Calculated properties

## PrNdO2CN2 (P3m1, trigonal)
r2SCAN shifted to the HSE06 gap results
refractive index at 589 nm (E ⊥ c): 1.89
refractive index at 589 nm for light polarized along c: 2.22